Computed values

Q: What does r²SCAN give for Bi2CaLa2 (space group I4/mmm)?
A: The shear modulus is 25 GPa and the Young's modulus is 63 GPa.